Simulation summary

Cu2ZnCl4 [P-42m]; PET-OMat-S (machine-learned potential); min. optical phonon freq. at Γ (imag. as negative) 39.48 cm⁻¹
Lu2Al2GaN5 [R-3m], -1.2% strain applied along the [1-100] axis; r2SCAN; min. optical phonon freq. at Γ (imag. as negative) 60.86 cm⁻¹; one-third of the trace of the high-frequency dielectric tensor 7.063; directionally averaged long-wavelength refractive index 2.658
LaYRu2Ge2Si4 [Amm2]; r2SCAN; min. optical phonon freq. at Γ (imag. as negative) 91.75 cm⁻¹
AuAg3 [I4/mmm], (001) biaxial strain, ε = -2%; r2SCAN; min. optical phonon freq. at Γ (imag. as negative) 87.95 cm⁻¹
BaMg2O3 [Immm], at 12 gigapascals; r2SCAN; min. optical phonon freq. at Γ (imag. as negative) 137.7 cm⁻¹; one-third of the trace of the high-frequency dielectric tensor 3.569; directionally averaged long-wavelength refractive index 1.889
Cu2IrZn [P4/mmm]; r2SCAN; min. optical phonon freq. at Γ (imag. as negative) 138.1 cm⁻¹
ordered Mg0.4Cd0.6Te [I-4m2]; r2SCAN+D3(BJ); min. optical phonon freq. at Γ (imag. as negative) 29.82 cm⁻¹; one-third of the trace of the high-frequency dielectric tensor 6.298; directionally averaged long-wavelength refractive index 2.510
MnFe2Pt [R-3m], at the lattice parameters of MnFe2Ni; r2SCAN; min. optical phonon freq. at Γ (imag. as negative) 89.39 cm⁻¹
ordered Hg0.5Zn0.5Se [P3m1]; PET-OMAD-S (machine-learned potential); min. optical phonon freq. at Γ (imag. as negative) 19.79 cm⁻¹
Nb4WC2N3 [P-6m2]; MACE-MPA-0 (machine-learned potential); min. optical phonon freq. at Γ (imag. as negative) 71.14 cm⁻¹
NaTlS [P3m1]; PBEsol; min. optical phonon freq. at Γ (imag. as negative) 106.2 cm⁻¹; one-third of the trace of the high-frequency dielectric tensor 6.708; directionally averaged long-wavelength refractive index 2.590
FrKBr2 [R-3m], at the lattice parameters of FrKI2; PET-MAD-S 1.6+D3(BJ) (machine-learned potential); min. optical phonon freq. at Γ (imag. as negative) 15.37 cm⁻¹
Mo2GaC [R3m]; PBEsol; min. optical phonon freq. at Γ (imag. as negative) 117.7 cm⁻¹
delafossite CuInO2 [R-3m], -0.75% uniaxial strain along [11-20]; r2SCAN; min. optical phonon freq. at Γ (imag. as negative) 127.4 cm⁻¹
FrYSe2 [R-3m], +1.6% strain applied along the [11-20] axis; HSE06; min. optical phonon freq. at Γ (imag. as negative) 45.79 cm⁻¹
ordered LaYP0.5Sb0.5Bi [P2/m], (100) biaxial strain, ε = +2.4%; PBEsol; min. optical phonon freq. at Γ (imag. as negative) 50.44 cm⁻¹